Computed values

optB88-vdW predicts that trigonal Ni2CoFe (P-3m1) (remark: another spin order may be lower) has a total spin moment of 5.44 μB per formula unit. r2SCAN predicts that cubic Cu6NaO8 (Fm-3m) has a total spin moment of 3.0 μB per formula unit. r2SCAN gives monoclinic Mo2Ta3Zr6C9 (C2/m) a total spin moment of 0.00 μB per formula unit. WC gives Li2NiO2 (P-3m1) (remark: other calculations of this phase find no net moment) a total spin moment of 2.0 μB per formula unit. r2SCAN gives tetragonal LaSeS (P4bm) a total spin moment of 0.00 μB per formula unit. HSE06 gives MgNiSn2O6 (R3) (remark: another spin order may be lower) a total spin moment of 2.0 μB per formula unit. r2SCAN gives orthorhombic AgNaI2 (Cmmm) a total spin moment of 0.00 μB per formula unit. r2SCAN predicts that tetragonal CoSrB (P4/nmm) has a total spin moment of 0.00 μB per formula unit. r2SCAN+rVV10 gives KCo4Sb12 (Im-3) a total spin moment of 1.00 μB per formula unit. r2SCAN gives B2 CoTi (Pm-3m) a total spin moment of 0.89 μB per formula unit. r2SCAN+rVV10 gives orthorhombic SnYBaP3 (Cmcm) a total spin moment of 0.00 μB per formula unit. r2SCAN gives orthorhombic V2TiS4 (Pmna) a total spin moment of 0.00 μB per formula unit. r2SCAN+U gives NaNiF4 (C2) a total spin moment of 0.00 μB per formula unit. LDA (VWN) predicts that monoclinic Au4MnHf (C2/m) has a total spin moment of 4.21 μB per formula unit. r2SCAN predicts that monoclinic PuAc2TlO8 (P2/m) has a total spin moment of 0.00 μB per formula unit. r2SCAN predicts that MgZnSn (F-43m) has a total spin moment of 0.00 μB per formula unit. r2SCAN+U gives triclinic Fe7ZnO8 (P-1) a total spin moment of 4.0 μB per formula unit. r2SCAN predicts that Hf2FeRu (P4/mmm) has a total spin moment of 0.00 μB per formula unit. r2SCAN predicts that tetragonal Nb2Ta6PS (P4mm) has a total spin moment of 0.00 μB per formula unit. PBEsol predicts that rhombohedral PdCo (R-3m) has a total spin moment of 2.25 μB per formula unit. r2SCAN+rVV10 predicts that AlO(OH) (P63mc) has a total spin moment of 0.00 μB per formula unit. r2SCAN+rVV10 gives Cu3Ge2Sb5 (I-4m2) a total spin moment of 0.00 μB per formula unit. r2SCAN predicts that orthorhombic IrBaO2 (Cmcm) (remark: the magnetic order is undecided) has a total spin moment of 0.34 μB per formula unit. WC gives Fe7Ni (P4/mmm) (remark: another spin order may be lower) a total spin moment of 16.93 μB per formula unit.